First-principles data

La2Pd2Si3 (space group Cmcm, No. 63) by r²SCAN => states at the Fermi level per eV per atom of its element (La 5d) 0.56, states at the Fermi level per eV per atom of its element (La 4f) 0.059, states at the Fermi level per eV per atom of its element (Pd 4d) 0.27, states at the Fermi level per eV per atom of its element (Si 3p) 0.32
Ga2P4Sr3 (space group Pnnm, No. 58) by r2SCAN+rVV10 => mean Bader basin volume (Sr) 19.4 Å³, mean Bader basin volume (Ga) 15.9 Å³, mean Bader basin volume (P) 33.2 Å³
HfZrIr2Co2In2 (space group P-4m2), -2.4% biaxial strain in the (001) plane, other dimensions held by HSE06 => net magnetic moment 0.3 μB per atom
Mn2Na3O6Sb (space group C2/m, No. 12), Pb(Mn) center, 1 of 6 replaced by SCAN+rVV10 => net spin moment of the cell 5 μB, largest spin moment on one atom 4.511 μB
ErMnO3 (space group Pnma) by r2SCAN+U => bulk modulus 181 GPa
GaSn2V2 (space group Cmce, No. 64) by r²SCAN => states at Fermi level with spin-orbit coupling 0.30 per eV per atom
Im-3m Na(110)/Imma Zn2SnO4(010) [spinel (110)] junction by r2SCAN+rVV10 (remark: this method failed a lab check: work of separation) => work of separation 2.33 J/m²
Nb3O24Y11 (space group P1, No. 1) by r²SCAN => refractive indices for light polarised (at θ = 45° from z and φ = 49° from x) 2.028, refractive indices for light polarised (at θ = 70° from z and φ = −63° from x) 2.083, refractive indices for light polarised (at θ = 52° from z and φ = −170° from x) 2.089